First-principles data

According to self-consistent phonons (a learned potential corrected by r2SCAN+rVV10, on DFT's structure as the potential relaxed it when warm), GaO (Imm2) has a degree of anharmonicity σ at 600 K from SCPH with a machine-learned potential corrected to r2SCAN, neglecting zero-point vibrations of 0.28, a lowest cell-doubling ω$_{static}$ (SCPH, 600 K, r2SCAN-corrected MLP) of 18 cm⁻¹, a static frequency of the lowest Γ-point optical phonon at 600 K from SCPH with an r2SCAN-corrected potential of 144 cm⁻¹, a SCPH static frequency of the lowest Γ-point optical mode (if polar) at 600 K with an r2SCAN-corrected MLIP of 144 cm⁻¹, a static frequency of the softest supercell mode at 600 K from SCPH with an r2SCAN-corrected MLIP of 18 cm⁻¹ and a vibrational entropy at 600 K from SCPH with an r2SCAN-corrected machine-learning potential of 71.8 J/(mol K).